Computed values

crystal, symmetry, case, theory, remark, result
Ca6Sb2AsP, P21/c, "La on Ca's site, site 4e at 0.14 0.19 0.44", r2SCAN+rVV10 with HSE06 band edges, further charges may be stable, number of unpaired spins in charge state +1 0.00; number of unpaired spins in charge state 0 1
LaZnSbO, "P4/nmm, No. 129", iron incorporated on the zinc sublattice (Fe(Zn)), r2SCAN with HSE06 band edges, -, number of unpaired spins in charge state 0 4; number of unpaired spins in charge state -1 3
ordered ZnTe0.125Se0.875, "F-43m, No. 216", native selenium interstitial (Se(i)), r2SCAN with HSE06 band edges, -, number of unpaired spins in charge state +2 0.00; number of unpaired spins in charge state +1 1; number of unpaired spins in charge state 0 0.00
Lu3ScO6, "R-3, No. 148", "chlorine incorporated on the oxygen sublattice (Cl(O)), 18f site, fractional coordinates 0.03, 0.21, 0.4", r2SCAN with HSE06 band edges, -, number of unpaired spins in charge state +1 0.00; number of unpaired spins in charge state 0 1; number of unpaired spins in charge state -1 0.00
BaSr2GaO4F, I4/mcm, V on Ga's site, r2SCAN with HSE06 band edges, further charges may be stable, number of unpaired spins in charge state +2 0.00; number of unpaired spins in charge state +1 1; number of unpaired spins in charge state 0 2; number of unpaired spins in charge state -1 3
Sr4SbAsO, "I4mm, No. 107", "nickel incorporated on the strontium sublattice (Ni(Sr)), Wyckoff site 4b, x = 0, y = 0.5, z = 0.16", r2SCAN+rVV10 with HSE06 band edges, -, number of unpaired spins in charge state 0 2; number of unpaired spins in charge state -1 1; number of unpaired spins in charge state -2 0.00
chalcopyrite ZnSiSb2, -, phosphorus incorporated on the silicon sublattice (P(Si)), r2SCAN+rVV10 with HSE06 band edges, -, number of unpaired spins in charge state +1 0.00; number of unpaired spins in charge state 0 1; number of unpaired spins in charge state -1 0.00
lanthanum silver oxysulfide, "P4/nmm, No. 129", nitrogen incorporated on the oxygen sublattice (N(O)), r2SCAN with HSE06 band edges, "The perfect crystal gains by a distortion that a defect or a carrier set off in another calculation, so it is probably unstable at 0 K, and these numbers are for the undistorted form", number of unpaired spins in charge state +2 1; number of unpaired spins in charge state +1 0.00; number of unpaired spins in charge state -1 0.00
RbYO2, R-3m, Cr on Y's site, r2SCAN with HSE06 band edges, -, number of unpaired spins in charge state +3 0.00; number of unpaired spins in charge state +2 1; number of unpaired spins in charge state +1 2; number of unpaired spins in charge state 0 3; number of unpaired spins in charge state -1 4
antiperovskite Ca3SnO, "Pm-3m, No. 221", native calcium interstitial (Ca(i)), r2SCAN with HSE06 band edges, further charges may be stable, number of unpaired spins in charge state +2 0.00; number of unpaired spins in charge state +1 1
cobalt diphosphide, "P2_1/c, No. 14", "carbon incorporated on the phosphorus sublattice (C(P)), 4e site (0.16, 0.13, 0.82)", r2SCAN with HSE06 band edges, further charges may be stable, number of unpaired spins in charge state 0 1; number of unpaired spins in charge state -1 0.00
ordered Mg0.2Zn0.8Se, "P3m1, No. 156", "vacant zinc site (Va(Zn)), 1b site (1/3, 2/3, 0.7)", r2SCAN with HSE06 band edges, -, number of unpaired spins in charge state +2 0.00; number of unpaired spins in charge state -1 1; number of unpaired spins in charge state -2 0.00
columbite-type MgV2O6, Pbcn, interstitial V, r2SCAN with HSE06 band edges, further charges may be stable, number of unpaired spins in charge state +5 0.00; number of unpaired spins in charge state +4 1; number of unpaired spins in charge state +2 3; number of unpaired spins in charge state +1 4; number of unpaired spins in charge state 0 5
Ba2LaTaO6, "P2_1/c, No. 14", tungsten incorporated on the tantalum sublattice (W(Ta)), r2SCAN with HSE06 band edges, further charges may be stable, number of unpaired spins in charge state +1 0.00; number of unpaired spins in charge state 0 1; number of unpaired spins in charge state -1 2; number of unpaired spins in charge state -2 3
SrLuCuS3, "Cmcm, No. 63", "nitrogen incorporated on the sulfur sublattice (N(S)), 4c (0, 0.93, 0.25)", r2SCAN with HSE06 band edges, further charges may be stable, number of unpaired spins in charge state 0 1; number of unpaired spins in charge state -1 0.00
BeZnSn2As4, "I-4, No. 82", "antimony incorporated on the tin sublattice (Sb(Sn)), Wyckoff 2d, x = 0, y = 0.5, z = 0.75", r2SCAN with HSE06 band edges, -, number of unpaired spins in charge state +1 0.00; number of unpaired spins in charge state 0 1